Computed values

Hf₂CS MAX phase by r2SCAN meta-GGA => absorptive part of the interband relative permittivity at 0.5 eV 42, absorptive part of the interband relative permittivity at 0.75 eV 37, absorptive part of the interband relative permittivity at 1 eV 35, absorptive part of the interband relative permittivity at 1.25 eV 30, absorptive part of the interband relative permittivity at 1.5 eV 25, absorptive part of the interband relative permittivity at 2 eV 11
Na₂CaCd₂Te₄ [C2/m, monoclinic] by MACE-MPA-0 (machine-learned potential) => ΔE_f -0.86 eV atom⁻¹